Simulation summary

The V_Si–V_O complex in disilicon dinitride oxide (Si2N2O) in Cmc21, orthorhombic was studied in DFT-r2SCAN (remark: v_O–v_Si(-3) may not be converged), where its triple acceptor level (2-/3-) above Ev equals 3.44 eV.
Within DFT-HSE06, the N_i defect in Ca4CN4 in Pnma, orthorhombic is found to have a transition level (1-/3-) above Ev of 2.18 eV and a transition level (1-/3-) below Ec of 0.61 eV.
The Al_Be defect in chalcopyrite-type BeSiP2 was studied in DFT-HSE06, where its donor level (1+/0) above Ev equals 1.83 eV and its donor level (1+/0) below Ec equals 0.05 eV.
The V_Mg defect in In2Mg2Se5 in P-3m1, trigonal was studied in r2SCAN+rVV10 with HSE06 band edges, where its double acceptor level (1-/2-) above Ev equals 1.01 eV and its double acceptor level (1-/2-) below Ec equals 0.44 eV.
Within r2SCAN+rVV10 with HSE06 band edges, the V_Hg defect in Zn2HgTe3 in Cc, monoclinic is found to have an acceptor level (0/1-) above Ev of 0.03 eV, an acceptor level (0/1-) below Ec of 1.41 eV, a double acceptor level (1-/2-) above Ev of 0.11 eV and a double acceptor level (1-/2-) below Ec of 1.33 eV.
Within DFT-HSE06, the Sr_Cs defect in Dion–Jacobson layered perovskite Ta3Ba2CsO10 is found to have a donor level (1+/0) above Ev of 3.38 eV and a donor level (1+/0) below Ec of 0.00 eV.
Within DFT-r2SCAN, the Sn_Hf–C_O complex in m-hafnium dioxide (remark: some electrons of C_O–Sn_Hf(-4) may be the host's own) is found to have a transition level (2-/4-) above Ev of 4.77 eV.
Within DFT-HSE06, S on P's site in K5AuP2 in P63/mmc is found to have a donor level (1+/0) above Ev of 1.19 eV and a donor level (1+/0) below Ec of 0.04 eV.
Within r2SCAN+rVV10 with HSE06 band edges, interstitial As in CaAl2Si2-type BaMg2As2 in P-3m1 (remark: further charges may be stable) is found to have a triple donor level (3+/2+) above Ev of 0.26 eV, a triple donor level (3+/2+) below Ec of 1.41 eV, a double donor level (2+/1+) above Ev of 0.42 eV, a double donor level (2+/1+) below Ec of 1.25 eV, a donor level (1+/0) above Ev of 0.91 eV and a donor level (1+/0) below Ec of 0.76 eV.
Within DFT-HSE06, the S_Ga defect in O-Ga glass (40 at.% Ga, balance O) (⟨…⟩ over sites) (remark: this method failed its lab check; a learned potential made the glass; often metastable) is found to have a triple donor level (3+/2+) above Ev of 3.75 eV, a triple donor level (3+/2+) below Ec of 0.00 eV, a donor level (1+/0) above Ev of 3.82 eV and a donor level (1+/0) below Ec of -0.07 eV.
The Na_i–C_Si complex in α-quartz silicon dioxide was studied in DFT-HSE06 (remark: the host may rearrange around C_Si–Na_i(-1); C_Si–Na_i can rearrange into a lower defect), where its acceptor level (0/1-) above Ev equals 6.10 eV and its acceptor level (0/1-) below Ec equals 1.68 eV.
The H_i defect in icosahedral boron arsenide (B6As) was studied in r2SCAN with HSE06 band edges, where its transition level (1+/1-) above Ev equals 2.74 eV and its transition level (1+/1-) below Ec equals 0.66 eV.
Within DFT-HSE06, the Bi_i defect in ScBiO4 in Cmmm, orthorhombic (remark: further charges may be stable) is found to have a transition level (5+/3+) above Ev of 0.80 eV, a transition level (5+/3+) below Ec of 0.94 eV, a triple donor level (3+/2+) above Ev of 1.64 eV, a triple donor level (3+/2+) below Ec of 0.11 eV, a double donor level (2+/1+) above Ev of 1.70 eV and a double donor level (2+/1+) below Ec of 0.05 eV.
N on O's site in SrBiO3 in P21/c (site 4e at 0.23 0.69 0.45) was studied in r2SCAN with HSE06 band edges (remark: further charges may be stable), where its transition level (1+/1-) above Ev equals 0.65 eV and its transition level (1+/1-) below Ec equals 0.54 eV.
Within DFT-HSE06, the Dy_Mg defect in Ga4MgO7 in C2/c, monoclinic (remark: 4f levels left out) is found to have a donor level (1+/0) above Ev of 4.47 eV and a donor level (1+/0) below Ec of 0.04 eV.
The Cl_O defect in anti-CdCl2-type cesium monoxide in R-3m, rhombohedral was studied in DFT-HSE06, where its donor level (1+/0) above Ev equals 2.21 eV and its donor level (1+/0) below Ec equals 0.05 eV.
The N_O defect in Ba3As2P4O16 in C2/c, monoclinic (8f site at (0.16, 0.43, 0.34)) was studied in DFT-HSE06, where its donor level (1+/0) above Ev equals 1.69 eV, its donor level (1+/0) below Ec equals 4.48 eV, its acceptor level (0/1-) above Ev equals 1.74 eV and its acceptor level (0/1-) below Ec equals 4.42 eV.
Within DFT-HSE06, the Ta_Li defect in Ta2Li8O9 in P-1, triclinic (2i position, fractional coordinates 0.29, 0.63, 0.05) (remark: further charges may be stable) is found to have a transition level (4+/2+) above Ev of 3.62 eV, a transition level (4+/2+) below Ec of 1.94 eV, a transition level (2+/0) above Ev of 4.61 eV, a transition level (2+/0) below Ec of 0.95 eV, an acceptor level (0/1-) above Ev of 5.39 eV and an acceptor level (0/1-) below Ec of 0.18 eV.
F on Te's site in Cu2InAlTe4 in I-4 was studied in r2SCAN+rVV10 with HSE06 band edges (remark: further charges may be stable), where its transition level (1+/1-) above Ev equals 0.53 eV and its transition level (1+/1-) below Ec equals 1.02 eV.
The P_i defect in AlK3P2 in P-1, triclinic was studied in DFT-HSE06 (remark: further charges may be stable), where its acceptor level (0/1-) above Ev equals 0.53 eV and its acceptor level (0/1-) below Ec equals 0.88 eV.
Within r2SCAN+rVV10 with HSE06 band edges, the P_S defect in GeAsS in Pnna, orthorhombic is found to have a donor level (1+/0) above Ev of 0.68 eV, a donor level (1+/0) below Ec of 1.91 eV, an acceptor level (0/1-) above Ev of 1.15 eV and an acceptor level (0/1-) below Ec of 1.44 eV.
Interstitial Mg in Mg3SeS2 in Immm was studied in r2SCAN with HSE06 band edges (remark: further charges may be stable), where its double donor level (2+/1+) above Ev equals 2.90 eV and its double donor level (2+/1+) below Ec equals 0.32 eV.
Within DFT-HSE06, the V_H defect in LiCl·H2O in Cmcm, orthorhombic is found to have a transition level (1+/1-) above Ev of 1.84 eV and a transition level (1+/1-) below Ec of 5.10 eV.
The V_O defect in delafossite silver gallate in R-3m, rhombohedral was studied in r2SCAN with HSE06 band edges (remark: further charges may be stable), where its double donor level (2+/1+) above Ev equals 0.91 eV, its double donor level (2+/1+) below Ec equals 1.11 eV, its donor level (1+/0) above Ev equals 1.29 eV and its donor level (1+/0) below Ec equals 0.72 eV.